Calculated properties

## Sr2Ni4GeSb3 in P-4m2
r2SCAN results
average volume per atom: 20 Å^3/atom